DFT results

Zr$_2$ScN (Cmmm); DFT-PBEsol (remark: without LO-TO splitting); highest phonon wavenumber at q = 0 (without LO–TO splitting): 595 1/cm
CuMgSi4O10 (P4/ncc); DFT-HSE06; computed band gap: 4.48 eV
RhCuSe$_2$ (R$\bar{3}$m); DFT-PBEsol; computed band gap: 0.00 eV
CdBeTe2 (I-42d); r2SCAN+rVV10; bulk modulus: 51 GPa
monocalcium arsenate (P$\bar{1}$); DFT-r2SCAN; bulk modulus: 45 GPa
BiGaAu$_2$ (Pmmn); DFT-r2SCAN (remark: metallic, and in good metals electrons carry most of the heat); Pugh's ductility index (B/G): 5.29; P-wave velocity V$_P$: 2.94 km s⁻¹; transverse sound velocity: 1.14 km s⁻¹; average speed of sound: 1.30 km s⁻¹; θ$_{Debye}$: 137 K; minimum lattice thermal conductivity: 0.37 W m-1 K-1
GeN (P6$_3$/mmc), ISPIN = 1; DFT-r2SCAN; computed direct band gap: 1.29 eV
cubic titanium(IV) sulfide, electrons as charge carriers; HSE06 + SOC; (PF/τ)_max (300 K): 4.0 ×10¹⁰ W/(m K² s); (PF/τ)_max (600 K): 11 ×10¹⁰ W/(m K² s); (PF/τ)_max (900 K): 23 ×10¹⁰ W/(m K² s)
BiTaZr$_2$ (P4/mmm); DFT-r2SCAN; ρ$_{calc}$: 10.85 g/cm3; mean distance to the closest neighbouring atom: 3.050 Å; a-axis lattice constant: 3.679 Å; lattice parameter c: 6.475 Å; average distance between Bi and its 10 nearest neighbours: 3.123 Å
CaAlSiO4(OH) (P212121); DFT-r2SCAN; E$_f$: -2.94 eV per atom
SrFe2(P2O7)2 (P-1), at 300 K; r2SCAN+U; frequency at 50% cumulative lattice thermal conductivity: 78 1/cm; frequency at 90% cumulative lattice thermal conductivity: 253 1/cm
Ru$_4$Sr$_3$O$_{12}$ (I4/mmm); DFT-r2SCAN; E$_f$: -1.81 eV per atom
β-AlGaO$_3$/β-AlIn$_{0.25}$Ga$_{0.75}$O$_3$ heterostructure, coherently strained to ($\bar{2}$01)-oriented β-AlIn$_{0.25}$Ga$_{0.75}$O$_3$; a dielectric-dependent hybrid + SOC; conduction band step from the first layer to the second layer: -0.176 eV; computed E$_g$(first layer): 6.120 eV; computed E$_g$(second layer): 5.769 eV
Sn$_4$Ir$_2$Sr$_3$ (C2/m); DFT-r2SCAN; mean interband ε″ (800–2500 nm): 23
dithallium tritelluride (C2/c); r2SCAN and r2SCAN+rVV10; highest polar LO phonon frequency: 122 1/cm
PtBaAs$_2$ (P2/m); r2SCAN+rVV10; g(E$_F$): 0.11 per eV per atom